DFT results

When EuCuTeO6 [P-31c, #163] is calculated with r2SCAN meta-GGA, the 5s orbital population per Te atom (occupied states) is 0.7, the centroid of the occupied Te 5s PDOS (E_VBM = 0) is -9.38 eV, the 5p orbital population per Te atom (occupied states) is 1.2, the centroid of the occupied Te 5p PDOS (E_VBM = 0) is -5.51 eV, the 2p orbital population per O atom (occupied states) is 4.9 and the centroid of the occupied O 2p PDOS (E_VBM = 0) is -2.71 eV.
We ran r2SCAN meta-GGA on Ba4CaZr5O15 [I-42m, #121] and found that its 5p orbital population per Ba atom (occupied states) is 5.9, its centroid of the occupied Ba 5p PDOS (E_VBM = 0) is -10.43 eV, its 4d orbital population per Zr atom (occupied states) is 1.8, its centroid of the occupied Zr 4d PDOS (E_VBM = 0) is -2.70 eV, its 2p orbital population per O atom (occupied states) is 5.1 and its centroid of the occupied O 2p PDOS (E_VBM = 0) is -1.65 eV.
We ran r2SCAN meta-GGA on tetragonal NaTaO3 and found that its 5d orbital population per Ta atom (occupied states) is 2.3, its centroid of the occupied Ta 5d PDOS (E_VBM = 0) is -3.85 eV, its 2p orbital population per O atom (occupied states) is 5.0 and its centroid of the occupied O 2p PDOS (E_VBM = 0) is -2.38 eV.
When Sc4FeRh [C2/c, #15] is calculated with r2SCAN meta-GGA, the 3d orbital population per Sc atom (occupied states) is 1.8, the occupied Sc 3d band center relative to the Fermi level is -1.66 eV, the 3d orbital population per Fe atom (occupied states) is 6.9, the occupied Fe 3d band center relative to the Fermi level is -2.12 eV, the 4d orbital population per Rh atom (occupied states) is 8.5 and the occupied Rh 4d band center relative to the Fermi level is -2.80 eV.
We ran r2SCAN+rVV10 on Ca2LaInN [P4/mmm, #123] and found that its 5d orbital population per La atom (occupied states) is 2.0, its occupied La 5d band center relative to the Fermi level is -1.58 eV, its 4f orbital population per La atom (occupied states) is 0.2, its occupied La 4f band center relative to the Fermi level is -1.30 eV, its 5s orbital population per In atom (occupied states) is 1.4 and its occupied In 5s band center relative to the Fermi level is -4.96 eV.
When BaAu2SnSe4 [I222, #23] is calculated with r2SCAN+rVV10, the 5p orbital population per Sn atom (occupied states) is 2.1, the 4p orbital population per Se atom (occupied states) is 4.7 and the centroid of the occupied Se 4p PDOS (E_VBM = 0) is -3.23 eV.
We ran r2SCAN meta-GGA on La4CeN5 [I4] and found that its 4f orbital population per Ce atom (occupied states) is 0.9, its occupied Ce 4f band center relative to the Fermi level is -1.71 eV, its 2p orbital population per N atom (occupied states) is 3.9 and its occupied N 2p band center relative to the Fermi level is -2.44 eV.
We ran r2SCAN meta-GGA on La3Pt4Zn7 [C2/m, #12] and found that its 3d orbital population per Zn atom (occupied states) is 10 and its occupied Zn 3d band center relative to the Fermi level is -7.40 eV.
We ran r2SCAN+rVV10 on RbAgSrCl4 [P2_1/m, #11] and found that its 4p orbital population per Rb atom (occupied states) is 6.0, its centroid of the occupied Rb 4p PDOS (E_VBM = 0) is -9.65 eV, its 4d orbital population per Ag atom (occupied states) is 9.9, its centroid of the occupied Ag 4d PDOS (E_VBM = 0) is -1.94 eV, its 3p orbital population per Cl atom (occupied states) is 5.7 and its centroid of the occupied Cl 3p PDOS (E_VBM = 0) is -2.24 eV.
We ran r2SCAN meta-GGA on NiRuIr6 [P4/mmm, #123] and found that its 3d orbital population per Ni atom (occupied states) is 8.7, its occupied Ni 3d band center relative to the Fermi level is -2.25 eV, its 4d orbital population per Ru atom (occupied states) is 7.1, its occupied Ru 4d band center relative to the Fermi level is -3.60 eV, its 5d orbital population per Ir atom (occupied states) is 7.8 and its occupied Ir 5d band center relative to the Fermi level is -3.81 eV.
We ran r2SCAN meta-GGA on Ru3Be17 [Im-3, #204] and found that its 4d orbital population per Ru atom (occupied states) is 7.2 and its occupied Ru 4d band center relative to the Fermi level is -2.69 eV.
We ran r2SCAN+rVV10 on AmIBr [Pnma, #62] and found that its 6d orbital population per Am atom (occupied states) is 1.4, its 5f orbital population per Am atom (occupied states) is 7.0, its centroid of the occupied Am 5f PDOS (E_VBM = 0) is -0.20 eV, its 5p orbital population per I atom (occupied states) is 5.2, its centroid of the occupied I 5p PDOS (E_VBM = 0) is -3.85 eV and its 4p orbital population per Br atom (occupied states) is 5.3.